DFT results

When Nb2ZrIn2S6 in R32 is calculated with r2SCAN+rVV10, the principal EFG component Vzz at the In site is -4.02 ×10²¹ V/m², the electric field gradient asymmetry η at the indium nucleus is 0.00, the In quadrupolar coupling magnitude is 75.1 MHz, the highest In NQR frequency is 12.5 MHz, the principal EFG component Vzz at the Zr site is -1.72 ×10²¹ V/m² and the electric field gradient asymmetry η at the zirconium nucleus is 0.00.

When AgMnBaP in P4/nmm is calculated with DFT (r2SCAN), the shear modulus is 23.6 GPa, the elastic modulus (E) is 60.2 GPa, the Poisson's ratio σ is 0.28, the density is 5.75 g/cc, the K is 44.9 GPa and the universal anisotropy index A^U is 0.82.

We ran PET-MAD-S 1.6 (machine-learned potential) on RhLiTe2 in R-3m (remark: without LO-TO splitting) and found that its highest-frequency Γ mode without LO–TO splitting is 205 cm⁻¹.

We ran SevenNet-l3i5 (machine-learned potential) on Ga4AlP2As3 in R3m and found that its elastic modulus C44 is 29.61 GPa, its Poisson's ratio (Voigt–Reuss–Hill average) is 0.282, its Vickers hardness (empirical model) is 5.092 GPa, its longitudinal acoustic velocity (polycrystalline average) is 5.031 km s⁻¹, its vt (polycrystal) is 2.770 km s⁻¹ and its θD from elastic constants is 326.1 K.

When BiAu2NaRb3Sb in Pm is calculated with TM (remark: doubtful: it includes the strain energy of another functional's geometry), the mixing enthalpy with respect to Pm Rb3NaAu2Sb2 and Pm Rb3NaAu2Bi2 is 2.449 meV per atom.

We ran DFT (r2SCAN) on ScAsO3 in C2/c (600 K) and found that its median phonon mean free path for heat conduction is 21 nm, its thermal-conductivity-weighted median phonon group velocity is 3.0 km s⁻¹ and its median lifetime of the phonons responsible for heat conduction is 5.3 ps.

When FeSc4Cl5 in P42/nnm is calculated with DFT (r2SCAN), the mean Bader atomic volume of iron is 25.3 Å³, the mean Bader atomic volume of scandium is 11.5 Å³ and the mean Bader atomic volume of chlorine is 28.7 Å³.

We ran DFT (r2SCAN) on PtRhNb6 in Pm-3 and found that its atomic volume is 17 Å³ per atom.

We ran r2SCAN+rVV10 on Rb2BaPaS4 in P2/m and found that its electron band mass is 3.30 m0.

We ran DFT (r2SCAN) on Ni2SmSi2 in I4/mmm and found that its shear modulus is 77.3 GPa, its elastic modulus (E) is 196 GPa, its Poisson's ratio σ is 0.27, its density is 7.06 g/cc, its K is 142 GPa and its universal anisotropy index A^U is 0.20.

We ran revTPSS on MoSi in Cmcm and found that its electronic density of states near the Fermi level (within about 0.2 eV) is 0.466 states/eV per atom and its Fermi velocity averaged over the Fermi surface is 3.466 10⁵ m/s.

When C12H22CoN4O6 in P-1 is calculated with r2SCAN+rVV10, the effective density of states in the valence band at 300 K is 8.4e+20 cm⁻³, the energy separation to the next valence band of the same spin is 0.05 eV and the magnitude of the VBM offset between spin channels is 0.49 eV.